Computed values

## Ca4 Mo1 Ni1 O8 (space group Cmmm)
PBE+U results
cell volume V: 359.8 Å³
number of formula units Z: 2

## Si2O3Br2 (space group I41)
r2SCAN results
conventional cell volume (28 atoms): 614.3 Å³

## Ta2PtSe7 (space group C2/m)
r²SCAN+rVV10 results
conventional cell volume: 895.6 Å³
number of formula units Z: 4
volume per atom: 22.39 Å³

## Au1 H1 K2 (space group R-3m)
PBEsol results
cell volume V (hexagonal axes, 12 atoms): 335.1 Å³